VOF2 (Cmcm); r2SCAN+U+rVV10; magnetic moment 0.00 Bohr magnetons per atom
monoclinic Mn4As3 (C2/m); r2SCAN meta-GGA (remark: the magnetic order is undecided); magnetic moment 0.60 Bohr magnetons per atom